{"compound": "In4Al4SbAs7", "space_group": "R3m", "method": "HSE06", "unit-cell volume (hexagonal axes) [Å³]": 1265, "number of formula units Z": 3, "volume per atom [Å³]": 26.35}